mBEEF gives AlSrF6 (Fm-3m) a volume of the unit cell of 599.6 Å³, a number of atoms in the cell of 32 and a volume per atom of 18.74 Å³.